Calculated properties

We ran PBEsol on Sr3Sc2O5S (P4/mmm) and found that its unit cell volume (Z = 1) is 175.0 Å³ and its volume per atom is 15.91 Å³.

When Ac2Pd5Ag intermetallic (I4/mmm, No. 139) is calculated with r²SCAN, the unit cell volume (Z = 2) is 323.0 Å³ and the volume per atom is 20.19 Å³.

When CSi2 (I41/amd) is calculated with SCAN, the unit cell volume is 156.4 Å³ and the number of atoms in the cell is 12.

When TiInAgCu2Se4 (P-42m, No. 111) is calculated with rMS-RPBEl, the unit cell volume is 232.2 Å³ and the number of atoms in the cell is 9.

We ran r²SCAN on Pb3Se2Te (P31m, No. 157) and found that its unit cell volume (12 atoms) is 466.6 Å³.

When CsNiS2 (R-3m) is calculated with HISS, the unit cell volume (hexagonal axes) is 267.1 Å³ and the number of atoms in the cell is 12.

We ran LDA on GeBi2S2Te2 (R3m, No. 160) and found that its unit cell volume (hexagonal axes) is 562.3 Å³ and its number of formula units Z is 3.

We ran PBEsol on AuGeSb (F-43m, No. 216) and found that its unit cell volume is 274.9 Å³ and its number of formula units Z is 4.